Calculated properties

hexagonal W2TaCN2 [No. 187] by LDA -> density of states within about 0.2 eV of the Fermi level 0.298 states/eV per atom